Calculated properties

We ran DFT (r2SCAN) on C3N in R-3m and found that its cell volume V (hexagonal axes, Z = 6) is 208.6 Å³.

We ran r²SCAN+rVV10 on RbCs4F5 in C2/m and found that its cell volume V (20 atoms) is 507.5 Å³.

When Ba2In2Se5 in Pbca is calculated with DFT (LDA), the unit cell volume (Z = 8) is 2081 Å³.

We ran DFT (r2SCAN) on O6Sc2SiSr in Pnma and found that its volume of the conventional unit cell is 478.8 Å³ and its number of atoms in the cell is 40.

We ran MS-PBEl on BaPt2Sn6Sr in Amm2 and found that its volume of the unit cell is 531.6 Å³ and its number of formula units Z is 2.

When FeTl3 in P42/mnm is calculated with DFT-PBEsol, the unit cell volume is 372.1 Å³, the number of formula units Z is 4 and the volume per atom is 23.26 Å³.

We ran hybrid DFT (HSE06) on AlHO5Te in C2/c and found that its cell volume (Z = 4) is 374.6 Å³.

We ran SevenNet-0 (machine-learned potential) on As3Mg6P in R-3m and found that its unit-cell volume (hexagonal axes) is 707.5 Å³ and its number of formula units Z is 3.

When C52H46O4 in P-1 is calculated with DFT (LDA), the volume of the unit cell (102 atoms) is 860.2 Å³.

When AgLi2Sn in Fm-3m is calculated with DFT-PBEsol, the unit cell volume (Z = 4) is 265.7 Å³ and the volume per atom is 16.61 Å³.

We ran DFT (r2SCAN) on CrNi5P in P4/mmm and found that its cell volume V is 79.24 Å³ and its number of atoms in the cell is 7.

We ran DFT-PBEsol on Mg2Cd in Fm-3m (remark: doubtful) and found that its unit-cell volume (Z = 4) is 296.7 Å³.

We ran DFT-PBEsol on Pb6CdSe7 in R-3m and found that its conventional cell volume (hexagonal axes) is 1153 Å³ and its number of formula units Z is 3.

We ran SCAN on C54 TiGe2 in Fddd and found that its unit cell volume is 375.1 Å³, its number of formula units Z is 8 and its volume per atom is 15.63 Å³.

When Ag2BaSSe3Ti in Cm is calculated with DFT (r2SCAN), the cell volume (Z = 2) is 423.3 Å³ and the volume per atom is 26.46 Å³.

When silicocarnotite-type Ca3O12Si3Y2 is calculated with DFT (r2SCAN), the volume of the conventional unit cell (80 atoms) is 1041 Å³.